Computed values

lithium platinum oxide Li₂PtO₃ in C2/m | PET-OMAD-S (machine-learned potential) | unit cell volume (Z = 4) 221.6 Å³
AlGaPAs in Pmc21 | GFN1-xTB (tight binding) | unit cell volume 177.8 Å³ | number of atoms in the cell 8 | volume per atom 22.23 Å³
CsAg3Te2 in C2/m | r²SCAN+rVV10 | unit cell volume (24 atoms) 705.1 Å³
strontium silver gold germanide SrAgAuGe in Cmcm | r²SCAN | unit cell volume 375.4 Å³ | number of atoms in the cell 16 | volume per atom 23.46 Å³
gold rhodium oxide AuRhO₂ in R-3m | BLYP | unit cell volume (hexagonal axes, Z = 3) 165.5 Å³
Cs₂SeSO₅ in P1 | r²SCAN+rVV10 | unit cell volume (Z = 1) 207.5 Å³
Na₂CdSnSeS₃ in P1 | MACE-MPA-0 (machine-learned potential) | unit cell volume (Z = 1) 229.0 Å³
C₁₃H₁₀N₄O₅ in C2 | PET-MAD-S 1.6+D3(BJ) (machine-learned potential) | unit cell volume 616.6 Å³ | number of formula units Z 2
Ca-Ti-Rh compound CaTi₂Rh₃ in P4/mmm | GGA-PBEsol | unit cell volume 97.02 Å³ | number of atoms in the cell 6
Cu₃VTe₃Se in R3m | r²SCAN+rVV10 | unit cell volume (hexagonal axes, Z = 3) 577.0 Å³
tantalum tungsten nitride Ta₃WN₄ in P-6m2 | HSE | unit cell volume 83.98 Å³ | number of formula units Z 1
TaO(AsO₄) in P4/n | r²SCAN | unit cell volume 173.5 Å³ | number of formula units Z 2